Simulation summary

1. KScS2 (potassium scandium sulfide) (P63/mmc): GGA-PBEsol unit cell volume 177.4 Å³, number of atoms in the cell 8
2. Sc2S (scandium sulfide) (P-3m1): r²SCAN unit-cell volume (Z = 1) 62.39 Å³, volume per atom 20.80 Å³
3. ReBaO3N (P-1): HSE06 unit cell volume 206.4 Å³, number of atoms in the cell 12
4. CdTe (cadmium(II) telluride): rev-vdW-DF2 cell volume (8 atoms) 289.6 Å³
5. intermetallic Sc3Cu2Zn (P4/mmm): r²SCAN unit cell volume 104.7 Å³, number of atoms in the cell 6
6. Cs4La4SeS3Te4 (R3m): r²SCAN unit cell volume (hexagonal axes, 48 atoms) 1847 Å³, volume per atom 38.48 Å³
7. ScAl2Si (scandium aluminum silicide) (Cmcm): AM05 conventional cell volume 267.8 Å³, number of formula units Z 4, volume per atom 16.74 Å³
8. Ho5Ni19P12 (holmium nickel phosphide) (P-62m): r²SCAN unit cell volume (Z = 1) 460.8 Å³
9. Hf2In2N (hafnium indium nitride) (R-3m): HSE06 cell volume (hexagonal axes) 280.0 Å³, number of formula units Z 3, volume per atom 18.67 Å³
10. B1 caesium hydride: LAK unit-cell volume 258.4 Å³, number of formula units Z 4
11. Li4In2GaAs (lithium indium gallium arsenide) (R-3m): GGA-PBEsol volume of the unit cell (hexagonal axes) 413.5 Å³, number of atoms in the cell 24
12. ε-titanium(II) hydride: r²SCAN unit cell volume 42.54 Å³, number of atoms in the cell 6, volume per atom 7.090 Å³
13. PbCa3S4 (lead calcium sulfide) (Cmmm): r²SCAN unit cell volume 387.3 Å³, number of atoms in the cell 16
14. C28H16N2 (C2/c): r2SCAN+D3(BJ)-ATM unit cell volume 1852 Å³, number of formula units Z 4, volume per atom 10.07 Å³
15. C14H13NO3S (P-1): r2SCAN+rVV10 conventional cell volume 585.6 Å³, number of formula units Z 2, volume per atom 9.150 Å³
16. InOCl (indium oxide chloride) (Pmmn): optB86b-vdW unit cell volume 118.5 Å³, number of atoms in the cell 6
17. VRuN2 (vanadium ruthenium nitride) (P-6): MACE-MPA-0 (machine-learned potential) unit cell volume 117.3 Å³, number of atoms in the cell 12
18. InGa2P3 (I-4m2): PET-OMat-S (machine-learned potential) conventional cell volume (Z = 2) 271.6 Å³, volume per atom 22.63 Å³
19. bcc elemental iron (Im-3m): r²SCAN cell volume V 23.56 Å³, number of atoms in the cell 2
20. Hg3TeS2 (Cc): r2SCAN+rVV10 conventional cell volume 680.4 Å³, number of atoms in the cell 24, volume per atom 28.35 Å³
21. CaAg2Se2 (calcium silver selenide) (P-3m1): MACE-MPA-0 (machine-learned potential) cell volume (5 atoms) 118.4 Å³
22. Sc2ZrPd (P4/mmm): vdW-DF-cx cell volume (4 atoms) 80.14 Å³
23. AgAlSeS (P1): r2SCAN+rVV10 volume of the conventional unit cell 360.8 Å³, number of atoms in the cell 16
24. RbLaS2 (R-3m): sX-LDA cell volume (hexagonal axes, 12 atoms) 353.3 Å³